DFT results

## VCo<sub>5</sub>Ga<sub>6</sub> (Immm, no. 71)
r2SCAN meta-GGA results
density of states within about 0.4 eV of the Fermi level: 0.469 states/eV per atom
spin polarisation near the Fermi level: 7.12 %
largest spin moment on one atom: 1.689 μB

## CaLaSe<sub>2</sub> (P4/mmm, no. 123)
r2SCAN+SOC results
density of states within about 0.4 eV of the Fermi level: 0.353 states/eV per atom